{"compound": "Fe₁₀OF₁₉", "space_group": "P1", "method": "r²SCAN+U", "EFG V_zz (O) [×10²¹ V/m²]": -3.62, "asymmetry parameter η of the O EFG tensor": 0.17, "absolute value of the nuclear quadrupole coupling constant of oxygen [MHz]": 2.24, "highest pure quadrupole resonance frequency of oxygen [MHz]": 0.668}
{"compound": "CsTlNiBr6", "space_group": "P312", "method": "r²SCAN+U+rVV10", "EFG V_zz (Ni) [×10²¹ V/m²]": 0.28, "asymmetry parameter η of the Ni EFG tensor": 0.00, "absolute value of the nuclear quadrupole coupling constant of nickel [MHz]": 1.10, "highest pure quadrupole resonance frequency of nickel [MHz]": 0.548, "EFG V_zz (Br) [×10²¹ V/m²]": -25.3, "asymmetry parameter η of the Br EFG tensor": 0.73}
{"compound": "BiAl₂Au₈", "space_group": "C2/m", "method": "DFT (r2SCAN)", "EFG V_zz (Al) [×10²¹ V/m²]": -1.26, "asymmetry parameter η of the Al EFG tensor": 0.37, "absolute value of the nuclear quadrupole coupling constant of aluminum [MHz]": 4.45, "highest pure quadrupole resonance frequency of aluminum [MHz]": 1.30, "EFG V_zz (Bi) [×10²¹ V/m²]": 18.5, "asymmetry parameter η of the Bi EFG tensor": 0.34}
{"compound": "Co₂NiO₆", "space_group": "Cmce", "method": "r²SCAN+U+rVV10", "EFG V_zz (Ni) [×10²¹ V/m²]": -2.88, "asymmetry parameter η of the Ni EFG tensor": 0.04, "absolute value of the nuclear quadrupole coupling constant of nickel [MHz]": 11.3, "highest pure quadrupole resonance frequency of nickel [MHz]": 5.65, "EFG V_zz (Co) [×10²¹ V/m²]": 13.5, "asymmetry parameter η of the Co EFG tensor": 0.04}
{"compound": "RbLaCdS3", "space_group": "Cmcm", "method": "r²SCAN+rVV10", "EFG V_zz (Rb) [×10²¹ V/m²]": -0.62, "asymmetry parameter η of the Rb EFG tensor": 0.28, "absolute value of the nuclear quadrupole coupling constant of rubidium [MHz]": 2.00, "highest pure quadrupole resonance frequency of rubidium [MHz]": 1.01, "EFG V_zz (La) [×10²¹ V/m²]": -6.61, "asymmetry parameter η of the La EFG tensor": 1}
{"compound": "TaMgF₆", "space_group": "C2/m", "method": "DFT (r2SCAN)", "EFG V_zz (Mg) [×10²¹ V/m²]": 0.078, "asymmetry parameter η of the Mg EFG tensor": 0.60, "absolute value of the nuclear quadrupole coupling constant of magnesium [MHz]": 0.378, "highest pure quadrupole resonance frequency of magnesium [MHz]": 0.107, "EFG V_zz (Ta) [×10²¹ V/m²]": -14.0, "asymmetry parameter η of the Ta EFG tensor": 0.12}
{"compound": "Ba5Ag2Ga", "space_group": "I4/mcm", "method": "DFT (r2SCAN)", "EFG V_zz (Ag) [×10²¹ V/m²]": 5.57, "asymmetry parameter η of the Ag EFG tensor": 0.98, "EFG V_zz (Ga) [×10²¹ V/m²]": 1.38, "asymmetry parameter η of the Ga EFG tensor": 0.00, "absolute value of the nuclear quadrupole coupling constant of gallium [MHz]": 5.72, "highest pure quadrupole resonance frequency of gallium [MHz]": 2.86}
{"compound": "Rh₆Sc₅Y", "space_group": "Cmmm", "method": "DFT (r2SCAN)", "EFG V_zz (Y) [×10²¹ V/m²]": 0.31, "asymmetry parameter η of the Y EFG tensor": 0.30}